DFT results

Calculations on tetragonal ScRh₄PdGa₂ (space group P4/mmm) with r²SCAN yield a mean interband ε2 from 800 to 2500 nm of 36.
Calculations on rhombohedral Mg₂SnS (space group R3̄m) with r²SCAN yield a reflectance (450 nm) of 46 %, a reflectance (550 nm) of 52 %, a reflectance (633 nm) of 55 % and a reflectance (650 nm) of 54 %.
Calculations on triclinic AsS₅F (space group P1) with rVV10 yield a hole mass (harmonic mean over directions) of 0.626 m_e, a shear modulus (Hill average) of 7.13 GPa, a Young's modulus (Hill average) of 18.91 GPa and a Poisson's ratio (Hill average) of 0.326.
With HSE06 with spin–orbit coupling, we obtain for orthorhombic lanthanum tritelluride (space group Cmcm) a undoped conductivity over relaxation time (c, 300 K) of 1100 ×10¹⁸ per Ω m s, a undoped conductivity over relaxation time (c, 600 K) of 1100 ×10¹⁸ per Ω m s and a undoped conductivity over relaxation time (c, 900 K) of 1100 ×10¹⁸ per Ω m s.
With HSE06 with spin–orbit coupling, we obtain for valence-band holes in monoclinic tricalcium tungstate (space group C2/m) (remark: The holes are so heavy that they may hop rather than move in bands, which the calculation assumes) a highest power factor over relaxation time (300 K) of 19 ×10¹⁰ W/(m K² s), a highest power factor over relaxation time (600 K) of 23 ×10¹⁰ W/(m K² s) and a highest power factor over relaxation time (900 K) of 25 ×10¹⁰ W/(m K² s).
With r2SCAN+rVV10, we obtain for LaPrBr5 (space group P21/m) (remark: 4f levels left out) an energy above hull of 0.0 meV/atom, a density of 5.12 g/cm³ and a net moment without 4f moments of 0.00 μB per formula unit.
Calculations on IrSiS (space group P21) with r²SCAN (remark: without LO-TO splitting) yield a top optical phonon of 508 cm⁻¹.
With r2SCAN with spin–orbit coupling, we obtain for Hf2Se3S (space group P-3m1) (remark: The undoped crystal's own electrons and holes change the coefficient by 10 μV/K or more up to 10¹⁹ per cm³ at 900 K, and the second set's often at heavier doping and lower temperature too. Those values hang on the gap, and on giving electrons and holes the same relaxation time. r2SCAN usually makes a gap too narrow. HSE06 gives these bands a gap of 1.05 eV) a undoped conductivity over relaxation time (a, 600 K) of 0.0097 ×10¹⁸ per Ω m s, a undoped conductivity over relaxation time (a, 900 K) of 0.19 ×10¹⁸ per Ω m s, a undoped conductivity over relaxation time (c, 600 K) of 0.0042 ×10¹⁸ per Ω m s and a undoped conductivity over relaxation time (c, 900 K) of 0.083 ×10¹⁸ per Ω m s.
With r²SCAN, we obtain for monoclinic CuGa₅S₈ (space group C2) an energy above hull of 0.0 meV/atom, a cohesive energy of 3.77 eV/atom and a density of 3.84 g/cm³.
With r2SCAN with HSE06's shift, we obtain for amorphous Sc38Ta34Zr28 oxide (remark: a learned potential made the glass) a calculated Tauc gap of 4.905 eV and a refractive index at 633 nm of 2.149.
Calculations on YSiF7 (space group P21/c) with r2SCAN shifted to the HSE06 gap yield a refractive index at 589 nm (perpendicular to the ab plane) of 1.43, a refractive index at 589 nm (along b) of 1.44 and a refractive index at 589 nm (along a) of 1.45.
Calculations on hexagonal CuIrO₂ (space group P6₃/mmc) (temperature: 300, grain: 50) with Boltzmann equation in PET-MAD, on a structure that the potential relaxed and DFT didn't yield a mean lattice thermal conductivity at 300 K by the Boltzmann equation in a learned potential of 22.74 W/(m K), a lattice thermal conductivity in its best direction at 300 K by the Boltzmann equation in a learned potential of 24.41 W/(m K), a lattice thermal conductivity in its worst direction at 300 K by the Boltzmann equation in a learned potential of 19.40 W/(m K), a ratio of the best direction's lattice thermal conductivity to the worst's at 300 K by the Boltzmann equation in a learned potential of 1.26, a mean lattice thermal conductivity with one isotope of each element at 300 K by the Boltzmann equation in a learned potential of 23.29 W/(m K) and a mean width of the phonons, as a share of their frequency, at 300 K by the Boltzmann equation in a learned potential of 1.93 %.
With r²SCAN, we obtain for Gd2OSe2 (space group Pnma) (at 300 K) a median speed (heat carriers along the best direction) of 1.6 km/s and a median lifetime (heat carriers along the best direction) of 8.3 ps.
Calculations on chlorine replacing oxygen in takedaite (tricalcium borate) (in the growth that favours it most) with r2SCAN with HSE06 band edges yield a formation energy with Fermi level in mid gap of 2.68 eV.
Calculations on P2₁/c Bi₂O₃ (010) covered by Fm3̄m Ag (100) with r2SCAN+rVV10 yield a shortest distance across of 2.29 Å and an interface dipole of 0.720 eV.
With r2SCAN+rVV10, we obtain for tetragonal Y₄Te₇ (space group P4̄2m) an energy of formation of -1.50 eV per atom.
With r²SCAN, we obtain for Y5Ga3N8 (space group C222) (on the lattice of Sc5Ga3N8) a calculated band gap of 1.11 eV.
Calculations on RbMgTeI (space group P3m1) with mBEEF yield a volume of 41.0 Å³ per atom.
Calculations on the F4̄3m SiC (110)/I4̄2d AgGaTe₂ (110) interface with r2SCAN+rVV10 with HSE06 band edges yield a valence offset (film less substrate) of -1.16 eV and a conduction offset (film less substrate) of 0.01 eV.
Calculations on the (010) surface of orthorhombic Hg₃S₂Se (space group Cmc2₁) (10.9 Å film) with PBEsol yield a surface ionization energy of 5.41 eV.
Calculations on rhombohedral In₄BP₅ (space group R3m) with LDA yield a volume of 22.4 Å³ per atom.
Calculations on triclinic BiGeF₅ (space group P1) with r²SCAN yield a strongest infrared line of 343 cm-1, a strongest infrared line's intensity of 229 km/mol, a total infrared intensity of 2841 km/mol and a highest polar longitudinal frequency of 576 cm-1.
With r²SCAN, we obtain for monoclinic Mg₅Al₇O₁₆ (space group P2/m) (remark: may be too low, without LO-TO splitting) a highest phonon frequency of 758 cm-1.
Calculations on monoclinic FeCN₃H₆S₂ (space group C2/c) (transition: Néel) with HSE06 fit to orders yield a mean-field Néel temperature by the fit to orders in HSE06 of 2029 K, a Curie-Weiss temperature by the fit to orders in HSE06 of -2037 K, a magnon bandwidth by the fit to orders in HSE06 of 209 meV and a magnon speed by the fit to orders in HSE06 of 87.1 km/s.
With PET-OMat-S (machine-learned potential), we obtain for W5Ru3 (space group Cmmm) a lowest optical phonon at the zone centre (negative if imaginary) of 92.60 cm⁻¹.
With r2SCAN+U, we obtain for triclinic MgNiP₂O₇ (space group P1̄) (at 300 K) a median free path (heat carriers) of 33 nm, a median speed (heat carriers) of 3.7 km/s and a median lifetime (heat carriers) of 7.4 ps.
With r2SCAN with spin–orbit coupling, we obtain for valence-band holes in monoclinic ordered Mg₀.₅Cd₀.₅Se (space group Cm) a highest power factor over relaxation time (300 K) of 7.1 ×10¹⁰ W/(m K² s), a highest power factor over relaxation time (600 K) of 19 ×10¹⁰ W/(m K² s) and a highest power factor over relaxation time (900 K) of 33 ×10¹⁰ W/(m K² s).
Calculations on chalcopyrite zinc silicon diphosphide (space group I4̄2d) with r2SCANh yield a calculated least direct gap of 2.04 eV, a density of 3.41 g/cm³ and an energy above competing phases of -160 meV/atom. As measured, it has a smallest direct gap of 2.96 eV (298 K) and a density of 3.35 g/cm³ (298 K, pycnometry).
Calculations on C17H11Cl6NO4 (space group P-1) with r2SCAN+rVV10 yield a mean Bader charge (C) of 0.37 e, a mean Bader charge (H) of 0.08 e, a mean Bader charge (O) of -1.18 e, a mean Bader charge (N) of -1.30 e and a mean Bader charge (Cl) of -0.21 e.
Calculations on hexagonal BaHOI (space group P6₃mc) with MACE-MPA-0 (machine-learned potential) yield a lowest optical phonon at the zone centre (negative if imaginary) of 13.93 cm⁻¹.
Calculations on rhombohedral FrKF₂ (space group R3̄m) with r²SCAN (remark: without LO-TO splitting) yield a top optical phonon of 240 cm⁻¹.
Calculations on holes in K2UGeO6 (space group P42/m) with r2SCAN with spin–orbit coupling yield a Seebeck coefficient at 900 K (doping 1e+18 per cm³) of 775 μV/K, a Seebeck coefficient at 900 K (doping 1e+19 per cm³) of 576 μV/K, a Seebeck coefficient at 900 K (doping 1e+20 per cm³) of 378 μV/K and a Seebeck coefficient at 900 K (doping 1e+21 per cm³) of 180 μV/K.